LiCe$_2$Br$_6$ in C2/m, monoclinic | r²SCAN+rVV10 | net moment μ$_{net}$ of the free-standing layer: 3 μB per formula unit | layer thickness d (between outermost atomic centres): 4.20 angstrom | d$_{interlayer}$ (bulk): 6.26 angstrom | closest atomic contact between neighboring layers: 3.50 angstrom